Ga4InP2Sb3 (space group R3m)
functional: PET-MAD-S 1.6 (machine-learned potential)
cell volume (hexagonal axes): 793.7 Å³
number of formula units Z: 3

TcMo2TaSc17O36 (space group P1)
functional: r²SCAN
conventional cell volume: 641.2 Å³
number of formula units Z: 1

AgLi3Ge (space group P6_3/mmc)
functional: r²SCAN+rVV10
unit cell volume (10 atoms): 170.1 Å³

Nb4SeS (space group P4mm)
functional: r²SCAN
unit cell volume: 111.6 Å³
number of formula units Z: 1
volume per atom: 18.60 Å³

ZnY4Ge3 (space group P4/mmm)
functional: r²SCAN
unit cell volume: 180.0 Å³
number of formula units Z: 1

Sr3Cu6P5 (space group Pmmn)
functional: r²SCAN
cell volume V (Z = 2): 483.8 Å³
volume per atom: 17.28 Å³

PtO2 (space group Pnma)
functional: r²SCAN
unit cell volume: 279.1 Å³
number of atoms in the cell: 24

Rb6NaO2I (space group Fm-3m)
functional: r²SCAN+rVV10
volume of the unit cell: 1438 Å³
number of formula units Z: 4
volume per atom: 35.94 Å³

In7Co2La3 (space group Cmmm)
functional: r²SCAN
conventional cell volume: 606.0 Å³
number of atoms in the cell: 24

Ra2AsI (space group R-3m)
functional: PET-MAD-S 1.6 (machine-learned potential)
unit cell volume (hexagonal axes, 12 atoms): 566.3 Å³
volume per atom: 47.19 Å³

NiPdSi2 (space group Pmc2_1)
functional: PET-OMat-S (machine-learned potential)
unit cell volume (Z = 2): 108.4 Å³

SiSBr2 (space group C2/m)
functional: rVV10
volume of the conventional unit cell (Z = 4): 424.8 Å³
volume per atom: 26.55 Å³